Simulation summary

compound; space group; theory; result
cubic barium titanate; Pm3̄m; LDA; unit cell volume (Z = 1) 61.02 Å³
tetragonal intermetallic Nb₇Cr; I4/mmm; r²SCAN+rVV10; unit cell volume (Z = 2) 272.4 Å³
B1 magnesium selenide; -; PBEsol; "unit cell volume (Z = 4) 161.7 Å³; volume per atom 20.21 Å³"
cubic intermetallic NiFe; Fd3̄m; SevenNet-0 (machine-learned potential); "unit cell volume 361.6 Å³; number of formula units Z 16; volume per atom 11.30 Å³"
Ni2CuAl; Pmmm; MS-B86bl; "unit cell volume (Z = 1) 45.28 Å³; volume per atom 11.32 Å³"
hexagonal potassium molybdenum selenide (KMo₃Se₃); P6₃/m; r²SCAN; "unit cell volume (14 atoms) 328.6 Å³; volume per atom 23.47 Å³"
tetragonal intermetallic Fe₃Rh₂; P4/mmm; r²SCAN; "unit cell volume 130.8 Å³; number of atoms in the cell 10"
InSb3Se2Te4; Cm; PBE+D3(BJ); unit cell volume (20 atoms) 585.8 Å³
orthorhombic barium strontium palladium oxide (BaSrPdO₃); Imm2; r²SCAN; "unit cell volume 195.7 Å³; number of atoms in the cell 12; volume per atom 16.31 Å³"
cubic niobium monoxide; Pm3̄m; r²SCAN; "unit cell volume (6 atoms) 75.00 Å³; volume per atom 12.50 Å³"
monoclinic EuCs₃P₂S₈; P2₁; r²SCAN+rVV10; "unit cell volume 800.0 Å³; number of atoms in the cell 28"
InGaAlN3; Cm; PBEsol; unit cell volume (24 atoms) 299.6 Å³